DFT results

crystal  symmetry  case  theory  frequency at 50% cumulative lattice thermal conductivity [cm-1]  frequency at 90% cumulative lattice thermal conductivity [cm-1]
ZnGaON  Pmc21  at a temperature of 300 K  r2SCAN meta-GGA  64  164
Mg2ZnSb2  Ibam  at a temperature of 300 K  r2SCAN meta-GGA  33  79
K2LiTiAs2  Ibam  at a temperature of 600 K  r2SCAN+rVV10  55  123
Mg2TiSiN4  Pmn21  at 600 K  r2SCAN meta-GGA  113  281
Sr6CdSn(BO3)6  R-3  at a temperature of 300 K  r2SCAN meta-GGA  48  122
ZnPdF6  R-3  at a temperature of 300 K  r2SCAN meta-GGA  62  121
NaLiNb2O4  P-3m1  at 600 K  r2SCAN meta-GGA  169  297
Sc2S3  C2/m  at 600 K  r2SCAN meta-GGA  70  180
In2TeS2  I41md  at a temperature of 300 K  r2SCAN+rVV10  22  114
ZnGeAsP  Cc  at a temperature of 600 K  r2SCAN meta-GGA  51  108
Cu2(AsO4)Cl  P21/m  at 600 K  r2SCAN meta-GGA  52  199
Sr2RuH6  Fm-3m  at a temperature of 300 K  r2SCAN meta-GGA  83  136
MgVF4  Cmmm  at 300 K  r2SCAN+U  119  258
MnCrO3  P-1  at a temperature of 600 K  r2SCAN+U  102  264
Li2PdO2  Immm  at a temperature of 600 K  r2SCAN meta-GGA  94  236
BaZnP2O7  P-1  at 600 K  r2SCAN meta-GGA  51  611
AgMgCr4Se8  F-43m  at a temperature of 600 K  r2SCAN meta-GGA  32  86
Sr2AgBiO6  P21/c  at a temperature of 600 K  r2SCAN meta-GGA  43  136
CuPt2S4  P2/m  at a temperature of 300 K  r2SCAN meta-GGA  45  99
Ba2Sc2O5  Pbam  at a temperature of 600 K  r2SCAN meta-GGA  60  343
ZnInGaO4  Cmcm  at a temperature of 300 K  r2SCAN meta-GGA  74  189
Al  Fm-3m  at a temperature of 300 K  r2SCAN meta-GGA  198  267
Ba2MgBiSb  Cmc21  at a temperature of 300 K  r2SCAN+rVV10  28  71
SrBiO2Br  Cmcm  at a temperature of 600 K  r2SCAN meta-GGA  51  369
ZnP2  Pna21  at a temperature of 600 K  r2SCAN meta-GGA  47  90
HfTe5  Cmcm  at a temperature of 300 K  r2SCAN+rVV10  34  96
CuInCr4Se8  F-43m  at 300 K  r2SCAN meta-GGA  44  102
Mn2GaCr3Se8  R-3m  at a temperature of 600 K  r2SCAN meta-GGA  41  108
TlTi2(PO4)3  R-3c  at 300 K  r2SCAN meta-GGA  147  382
InAl2F9  P321  at a temperature of 600 K  r2SCAN meta-GGA  66  376
YVS3  Pnma  at 600 K  r2SCAN meta-GGA  55  187
NiGa2S4  C2  at a temperature of 300 K  r2SCAN meta-GGA  55  119